Calculated properties

## trigonal HgBiAs in P3m1
r2SCAN+rVV10 results
K0: 30 GPa

## Y2Al3Si in Pmm2, (110) surface
r²SCAN results
E_surf: 1.23 J/m^2

## tetragonal Ag2MgSiO4 in I-4
HSE results
theoretical energy gap: 2.35 eV

## C4Br4S3 in P-1, at 3 GPa
GLLB-SC results
hole effective mass (harmonic mean over directions): 2.842 m0